optB86b-vdW run on beta-lithium aluminide in Fd-3m, no. 227 finished: single-crystal elastic constant C44 = 55.12 GPa, Poisson's ratio (Hill) = 0.213, polycrystalline P-wave velocity = 7.316 km s⁻¹, polycrystalline transverse sound velocity = 4.418 km s⁻¹, Debye temperature ΘD from the average sound velocity = 576.4 K
PET-OMAD-S (machine-learned potential) run on ordered AlAs₀.₇₅Sb₀.₂₅ in I-42m, no. 121 finished: single-crystal elastic constant C44 = 45.69 GPa, Poisson's ratio (Hill) = 0.264, empirical Vickers hardness estimate = 5.242 GPa, polycrystalline P-wave velocity = 5.287 km s⁻¹, polycrystalline transverse sound velocity = 2.993 km s⁻¹, Debye temperature ΘD from the average sound velocity = 341.9 K
DFT-PBEsol run on Ag-Al compound AgAl₃ in Pm-3m, no. 221 finished: single-crystal elastic constant C44 = 14.37 GPa, Poisson's ratio (Hill) = 0.382, polycrystalline P-wave velocity = 5.066 km s⁻¹, polycrystalline transverse sound velocity = 2.211 km s⁻¹, Debye temperature ΘD from the average sound velocity = 292.5 K
PET-OMAD-S (machine-learned potential) run on Na-Hg compound NaHg₂ in P6/mmm, no. 191 finished: single-crystal elastic constant C44 = 8.58 GPa, Poisson's ratio (Hill) = 0.335, polycrystalline P-wave velocity = 2.178 km s⁻¹, polycrystalline transverse sound velocity = 1.085 km s⁻¹, Debye temperature ΘD from the average sound velocity = 127.0 K